First-principles data

r2SCAN gives InSc2S4 (Fd-3m) (remark: In frozen waves, with the same functional and other k-points, the mode nearest to the one at 144 cm⁻¹ lies at 156, so that frequency is doubtful) a dω/dP of the highest-frequency phonon of 11.2 cm-1/GPa, a Gruneisen parameter of the highest phonon mode of 1.97, a lowest mode gamma of vibrations at 50 cm-1 or higher of 0.2 and a bulk modulus of 58 GPa.
r2SCAN predicts that ZrW2 (Fd-3m) has a dω/dP of the highest-frequency phonon of 2.6 cm-1/GPa, a Gruneisen parameter of the highest phonon mode of 2.27, a lowest mode gamma of vibrations at 50 cm-1 or higher of 0.2 and a bulk modulus of 223 GPa.